Computed values

ReCrB2 in Amm2
functional: PBEsol
density of states within about 0.2 eV of the Fermi level: 0.599 states/eV per atom
mean Fermi velocity: 4.346 10⁵ m/s
shear modulus (Hill average): 194.2 GPa
Young's modulus (Hill average): 492.0 GPa
Poisson's ratio (Hill average): 0.267
longitudinal speed of sound in a polycrystal: 7.152 km/s

Li2CO3 in P6_3/mcm
functional: r2SCAN+SOC
valence spin splitting: 0.00 meV
valence spin splitting coefficient α: 0.00 eV Å
conduction spin splitting: 0.00 meV
conduction spin splitting coefficient α: 0.00 eV Å

Rh2Pt4Sb in C2/m
functional: r2SCAN
width of hyperbolic range: 0.00 eV
mean interband ε2 from 800 to 2500 nm: 77

CaTaAsO6 in P-31c, at 600 K
functional: r2SCAN
median free path (heat carriers): 12 nm
median speed (heat carriers): 2.9 km/s
median lifetime (heat carriers): 4.3 ps

Hf3TiO8 in I-42m, (001) surface
functional: r2SCAN
remark: about 0.6 eV less on a face of like energy
surface semilocal electron affinity: 4.11 eV
surface semilocal ionisation energy: 8.06 eV

C13H11BrN2O3S in P21
functional: r2SCAN+rVV10
quadrupole coupling size (Br): 551 MHz
highest NQR line (Br): 276 MHz

Sr2LuWO6 in C2/m, neutral oxygen interstitial, 30-atom cell
functional: r2SCAN
largest shift of a host atom: 1.635 Å

CaAu11In in C2/m
functional: r2SCAN
plasma frequency: 5.17 eV
rms Fermi velocity: 8.53 ×10⁵ m/s
resistivity times mean free path: 16.7 ×10⁻¹⁶ Ω m²
lowest plasma frequency: 4.50 eV
highest plasma frequency: 5.87 eV
resistivity times mean free path along best axis: 13.3 ×10⁻¹⁶ Ω m²

In2GaSn3 in Cmmm
functional: r2SCAN
field gradient Vzz (In): -2.92 ×10²¹ V/m²
field gradient's asymmetry (In): 0.68
quadrupole coupling size (In): 54.4 MHz
highest NQR line (In): 8.72 MHz
field gradient Vzz (Ga): -4.70 ×10²¹ V/m²
field gradient's asymmetry (Ga): 0.74

Ge7Si25 in P1
functional: r2SCAN+SOC
remark: The undoped crystal's own electrons and holes change the coefficient by 10 μV/K or more up to 10¹⁹ per cm³ at 900 K, and the second set's often at heavier doping and lower temperature too. Those values hang on the gap, and on giving electrons and holes the same relaxation time. r2SCAN usually makes a gap too narrow. HSE06 gives these bands a gap of 1.04 eV
undoped conductivity over relaxation time (600 K): 0.011 ×10¹⁸ per Ω m s
undoped conductivity over relaxation time (900 K): 0.21 ×10¹⁸ per Ω m s

La2ICl5 in Pm
functional: r2SCAN+SOC
valence split off energy: 0.70 eV
valence spin splitting: 0.00 meV
valence spin splitting coefficient α: 0.10 eV Å
conduction spin splitting: 0.00 meV

TiO in P1
functional: r2SCAN+U shifted to the HSE06 gap
refractive index at long wavelengths: 3.67
electronic permittivity: 13.5
refractive index at 589 nm: 3.65
birefringence at long wavelengths: 0.271
birefringence at 589 nm: 1.206
onset of direct absorption at 1 per μm: 1.07 eV
experimental value: TiO (Fm-3m): refractive index 2.1 (at 550 nm, sputtered film)

C6PF15 in R-3
functional: r2SCAN+rVV10
field gradient Vzz (P): -14.4 ×10²¹ V/m²
field gradient's asymmetry (P): 0.00

SrMg2Rh2B in P4/mmm
functional: r2SCAN
reflectance (450 nm): 42 %
reflectance (550 nm): 39 %
reflectance (633 nm): 39 %
reflectance (650 nm): 40 %

Ag2SiP2 in I-42d
functional: r2SCAN
rise of the highest Raman-active line for 1% of linear compression: 21.9 cm⁻¹

CoPt6Sn in P4/mmm, -1% biaxial strain in the (001) plane
functional: PBEsol+DMFT
largest lasting moment of a d shell in the paramagnet: 1.788 μB
largest instantaneous moment of a d shell: 1.976 μB

ZnAuF5 in P-1
functional: r2SCAN
nearest neighbours (Zn–F): 1.91 Å
nearest neighbours (Au–F): 1.93 Å

CaTiTeO6 in P-31c
functional: r2SCAN
isochoric specific heat at 298 K: 0.526 J/(g K)

Bi2Ti2O7 in P4_12_12, (103) slab
functional: r2SCAN
surface energy: 0.84 J/m2

C11H12BrClN2O2 in P-1
functional: r2SCAN+rVV10
quadrupole coupling size (Cl): 4.45 MHz
highest NQR line (Cl): 2.27 MHz

Ba2Cu3O5 in Cmmm, (100) surface, 7.9 Å film
functional: PBEsol
work function: 4.08 eV

MgAgIn in I4mm
functional: r2SCAN
nearest neighbours (Mg–In): 2.90 Å
nearest neighbours (Ag–In): 2.97 Å

abrupt SiO2/Si(001) interface containing interstitial fluorine, 1.69×10¹⁴ per cm²
functional: r2SCAN
remark: another sort of site lies lower; energies inside the insulator are largely the cost of charging the slab; an idealized interface; this method failed its lab check
energy relative to the main interface site (as an interstitial, in the interior of Si): 1.51 eV
energy relative to the main interface site (in place of O, in the interface): -0.17 eV
energy relative to the main interface site (as an interstitial, in the interface): 0.00 eV
energy relative to the main interface site (as an interstitial, in the interior of SiO2): 2.10 eV
energy relative to the main interface site (in place of O, in the interior of SiO2): 2.15 eV

Na2PdPtIn4 in Amm2
functional: r2SCAN
unscreened plasma energy of free electrons: 5.20 eV
least unscreened plasma energy over polarisations: 3.79 eV
lowest plasmon: 11.26 eV
plasmonic quality −ε1/ε2 at 633 nm: 0.69
sunlight absorbed by an opaque piece: 33 %
daylight through a 10 nm film: 31 %

ScCoSb in P-62m
functional: r2SCAN
mean Bader charge (Sc): 1.51 e
mean Bader charge (Co): -0.31 e
mean Bader charge (Sb): -1.19 e

YAl2GaN4 in Pmm2
functional: PBEsol
formation energy: -1.13 eV/atom

BaPr2PdO5 in P4/mbm, at 300 K
functional: r2SCAN
cubic forces at classical thermal displacements percent of harmonic: 15
four phonon percent of heat carrying phonons scattering: 13
tunnelling percent of conductivity: 15

LaPtAgAl2 in P4/nmm
functional: r2SCAN
phonon energy below which half of the resistivity at 77 K lies: 9.0 meV

Cs2KMnCl6 in I4/mmm
functional: r2SCAN+U+rVV10
volume: 30.1 Å³/atom

Cs2TlCuSnTe4 in P212121
functional: r2SCAN
volume: 38.9 Å³/atom

Cs2H2FCl3 in Fmm2, +1.2% uniaxial strain along [100]
functional: AM05
energy relative to the unstrained cell: 0.131 meV/atom
uniaxial stress, positive in tension: 0.172 GPa

Mg3ZnO4 in Pm-3m, neutral oxygen vacancy
functional: r2SCAN
change of the net moment by a vacancy: 0.00 μB